1. As₃La₄ (#220): DFT-r2SCAN magnetic moment per formula unit 0.00 μB
2. gamma′-tetrairon mononitride: DFT-r2SCAN total spin moment 10.9 μB/formula unit
3. LiCo2GaSe4 (I-42m): PBEsol+SOC total spin moment 0.00 μB per formula unit
4. Cd2HfSiO6 (P21/c): DFT-r2SCAN net magnetic moment 0.00 μB per formula unit
5. Ag₄Cd₃F₁₈Li₂Mg₃ (#127): r2SCAN+rVV10 magnetic moment 0.00 μB per formula unit
6. Br₃CdNdO (#164): r2SCAN+rVV10 (remark: 4f moments left out) magnetic moment per formula unit 0.00 μB
7. Sr2Ag(PO4)2 (C2/m): DFT-r2SCAN magnetic moment 0.00 μB per formula unit
8. awaruite (FeNi₃): DFT-PBEsol net magnetic moment 4.77 μB per formula unit
9. FeCoNi3 (Cmcm): DFT-r2SCAN magnetic moment 6.78 μB per formula unit
10. BiCeCu₂O₂Se₂ (#99): DFT-PBEsol (remark: another spin order may be lower) net moment 0.91 μB/formula unit
11. F₃LiMn (#221): DFT-r2SCAN net moment per formula unit 0.00 μB
12. Br₅Cr₂ (#15): DFT (LDA) (remark: another spin order may be lower) magnetic moment 7.0 μB/formula unit